DFT results

formula, symmetry, system, theory, remark, result
YPdZn, "Pnma, orthorhombic", treated as non-magnetic, r²SCAN, -, theoretical density 7.44 g/cm³; cohesive energy Ec 4.00 eV per atom; DOS(EF) 0.468 per eV per atom
Ti8NbVCo2, "I4/mmm, tetragonal", (001) plane strained biaxially by +3%, HSEsol+SOC, -, computed Eg 0.00 eV
PbHg4CdZn3Sn3O16, "P2, monoclinic", -, r²SCAN, -, magnetic moment 0.00 μB/atom
AlSe, "P63mc, hexagonal", temperature: 600 K, r²SCAN+rVV10, -, cubic anharmonic force as a percentage of the harmonic force at classical thermal displacements 24; % of heat-carrying phonon scattering from 4ph processes 22; percentage of lattice thermal conductivity from wave-like tunnelling 1
ordered K1.5Na1.5NO4, "Pbcn, orthorhombic", -, r²SCAN, -, energy above the hull (EAH) 0.0 meV atom⁻¹; cohesive energy Ec 3.55 eV per atom; theoretical density 2.80 g/cm³
Ba2FePtO6, "Fm-3m, cubic", "+1.6% biaxial strain parallel to (110), zero out-of-plane strain", r²SCAN, -, density of states within about 0.2 eV of the Fermi energy 0.344 states/eV per atom; spin polarization near EF -94.27 %; maximum site-projected spin moment 3.967 μB; elastic strain energy 6.936 meV atom⁻¹; direction-averaged in-plane stress σip (positive for tension) 5.540 GPa
LiB6O9F, "Pna21, orthorhombic", -, r²SCAN, -, me* along a 0.95 m₀; c-axis electron effective mass 1.2 m₀; effective electron mass in the b direction 1.4 m₀
Sr2AgAl, "Fm-3m, cubic", -, LDA, without LO-TO splitting, highest-frequency Γ mode without LO–TO splitting 180 cm^-1
TmPdAs, "Pnma, orthorhombic", "vacancy-mediated Tm self-diffusion, path: the easiest", r²SCAN on a learned potential's paths, -, barrier height for migration 1.83 eV
MnP-type PtSi, -, "Be_Pt defect, 1 out of 16", rMS-RPBEl, -, density of states within about 0.4 eV of the Fermi energy 0.237 states/eV per atom
Si2As2O7, "P-1, triclinic", -, HSE06, -, computed smallest direct gap 6.02 eV; bandgap calculated with spin–orbit coupling (SOC) 6.01 eV
SrSbAs2, "C2/m, monoclinic", -, r²SCAN, -, computed Eg 0.28 eV